HgInPSe in R3m, #160 | HSE06 | volume of the conventional unit cell (hexagonal axes, 12 atoms): 328.0 Å³
W₂MoSi₆ (tungsten molybdenum silicide) in C222, #21 | PET-OMAD-S (machine-learned potential) | cell volume: 239.1 Å³ | number of atoms in the cell: 18
Pb₃In₂O₆ (lead indium oxide) in I4/mmm, #139 | PBEsol | unit cell volume: 348.9 Å³ | number of atoms in the cell: 22 | volume per atom: 15.86 Å³
Hf₅MoIn₂ intermetallic in I4/mmm, #139 | r2SCAN | cell volume (16 atoms): 333.9 Å³
La2Ga2In2O in I4/mmm | PBEsol | conventional cell volume (14 atoms): 331.2 Å³ | volume per atom: 23.66 Å³
caesium lead bromide in R3̄c, #167 | r2SCAN | cell volume V (hexagonal axes): 1229 Å³ | number of formula units Z: 6 | volume per atom: 40.97 Å³
Hf₁₅Te₁₆ (hafnium telluride) in I4mm, #107 | r2SCAN+rVV10 | unit cell volume: 1591 Å³ | number of atoms in the cell: 62
CaSeO3 in Pnma | r2SCAN | cell volume V: 288.2 Å³ | number of atoms in the cell: 20 | volume per atom: 14.41 Å³
Na2TaNbO6 in Amm2 | PBEsol | unit cell volume: 330.0 Å³ | number of atoms in the cell: 20 | volume per atom: 16.50 Å³
GaAlNSb in P3m1, #156 | PBEsol | unit-cell volume (4 atoms): 72.03 Å³ | volume per atom: 18.01 Å³
MgZn2O3 in Cm | PBE | unit-cell volume (Z = 4): 295.7 Å³
NaAgGa2Se4 in I-42m | HSE06 | conventional cell volume: 413.2 Å³ | number of atoms in the cell: 16
Pb₃CdS₂Se₂ in R3m, #160 | HISS | conventional cell volume (hexagonal axes): 623.9 Å³ | number of atoms in the cell: 24 | volume per atom: 26.00 Å³
PaZrCo intermetallic in Fddd, #70 | r2SCAN | volume of the conventional unit cell (Z = 16): 910.6 Å³
Li2IrPt in R-3m | r2SCAN+rVV10 | cell volume V (hexagonal axes, 12 atoms): 159.1 Å³ | volume per atom: 13.26 Å³
AsTeCl in P3m1, #156 | r2SCAN+rVV10 | volume of the unit cell (Z = 1): 80.22 Å³ | volume per atom: 26.74 Å³